Q: What does GGA-PBE give for Lu5Fe2In4 (space group Pbam)?
A: The unit cell volume (Z = 2) is 494.1 Å³.

Task: estimate the DFT-LDA result for AlAs₃Sb₂ (space group P-3m1, trigonal).
Answer: unit cell volume (6 atoms) 131.4 Å³ and volume per atom 21.90 Å³

Task: estimate the r²SCAN result for AuCaSi₂ (space group P6₃/mmc, hexagonal).
Answer: unit cell volume 162.9 Å³, number of atoms in the cell 8 and volume per atom 20.36 Å³

Q: What does vdW-DF3-opt1 give for Sr3ZnN2O (space group P4/mmm)?
A: The unit cell volume (7 atoms) is 126.0 Å³.